Calculations on LiPaN2 [I4_1/amd] with r²SCAN shifted to the HSE06 gap yield a zero-frequency electronic refractive index of 2.59, a high-frequency dielectric constant ε∞ of 6.71, an index of refraction n for 589 nm light of 2.75, a long-wavelength Δn of 0.036, a birefringence Δn at 589 nm of 0.076 and an Abbe number of 12.
Calculations on Mg2Pd4Sn3 [C2/m] with r2SCAN yield a color coordinate L* of 79, an a* value of -2, a CIELAB yellow-blue coordinate b* of 10 and a chroma C* of 10.
Calculations on CaFe(NO)(CN)5·4H2O [P-1] with r²SCAN+rVV10 yield a hole effective density of states (Nv) at 300 K of 1.5e+21 cm^-3 and an energy separation ΔE to the next valence band of 0.00 eV.
With r²SCAN+U, we obtain for Sr2MnSi2O7 [P-42_1m] a one-dimensional rms displacement of Sr atoms at 0 K of 0.043 angstrom, a one-dimensional rms displacement of Mn atoms at 0 K of 0.045 angstrom, a one-dimensional rms displacement of Si atoms at 0 K of 0.043 angstrom and a one-dimensional rms displacement of O atoms at 0 K of 0.061 angstrom.
Calculations on LiBaPrO3 [P2_1/m] with r2SCAN (remark: 4f levels left out) yield a hull distance of 18 meV per atom and a density of 5.57 g/cm3.
Calculations on Ba2Sr2Pd [P4/mmm] with rSCAN yield an electronic density of states near the Fermi level (within about 0.2 eV) of 0.775 states/eV per atom.
Calculations on interstitial yttrium in Y2(CN2)3 [C2/m] (atomic chemical potentials pinned by the products of host decomposition) with r²SCAN with HSE06 band edges yield a formation energy with the Fermi level at midgap of 3.63 eV.
With r²SCAN+rVV10, we obtain for K2ThCl6 [C2/c] a magnetic moment per atom of 0.00 Bohr magnetons per atom.
With r2SCAN, we obtain for LiSc3S4 [C2/m] a bulk modulus B of 85 GPa.
With r2SCAN, we obtain for PbSb2O6-type CaSb2O6 [P-31m] a ΔEf of -2.07 eV/atom.
With r²SCAN+rVV10, we obtain for SrSn2Bi2 [P2_1/m] a principal EFG component Vzz at the Sr site of 1.54 ×10²¹ V/m², an EFG asymmetry parameter η at the Sr site of 0.32, a magnitude of the Sr quadrupole coupling constant of 11.3 MHz and a highest Sr NQR frequency of 1.87 MHz.
Calculations on Hg2ZnS3 [P3m1] with HSE06 + spin-orbit coupling yield an intrinsic electrical conductivity divided by the relaxation time at 600 K of 0.00047 ×10¹⁸ per Ω m s and an intrinsic electrical conductivity divided by the relaxation time at 900 K of 0.018 ×10¹⁸ per Ω m s.
With HSE06, we obtain for N on O's site next to interstitial Na in α-quartz SiO2 [P3221] (remark: the host may rearrange around N_O–Na_i(-2); some electrons of N_O–Na_i(-2) may be the host's own) a metastable (2-/-) charge transition level above the VBM of 6.75 eV and a metastable (2-/-) charge transition level below the CBM of 1.04 eV.
Calculations on CaPt7Bi2P2 [I4/mmm] with r2SCAN yield a 450 nm reflectance of 59 %, a 550 nm reflectance of 60 %, a 633 nm reflectance of 57 % and a 650 nm reflectance of 58 %.
Calculations on Ta6MoPd [I4/mmm] with r2SCAN yield a plasma frequency of 4.60 eV, an rms electron group velocity at EF of 5.42 ×10⁵ m/s, a ρ0λ product of 13.9 ×10⁻¹⁶ Ω m², a ħω_p,min of 3.91 eV, a highest plasma frequency ωp in any direction of 4.91 eV and a resistivity–mean free path product along the best axis of 12.2 ×10⁻¹⁶ Ω m².
With r2SCAN, we obtain for Mg5I2O12 [P1] a hull distance of 0.0 meV per atom, a cohesive energy of 4.13 eV/atom, a density of 4.61 g/cm3 and an energy of formation including the spin-orbit interaction of -1.740 eV/atom.